DFT results

Sr7Al4Sn9 intermetallic [Fmm2, No. 42] by DFT-r2SCAN -> density of states at the Fermi energy including spin-orbit interaction 0.35 per eV per atom
calcium bismuth oxide (Ca5Bi3O12) [P-62m, No. 189] by DFT-r2SCAN -> density of states at the Fermi energy including spin-orbit interaction 0.13 per eV per atom
Zr6AgBi intermetallic [Fmmm, No. 69] by DFT-r2SCAN -> density of states at the Fermi energy including spin-orbit interaction 0.97 per eV per atom
HfTiZnIn [P4mm] by DFT-r2SCAN -> density of states at the Fermi energy including spin-orbit interaction 0.50 per eV per atom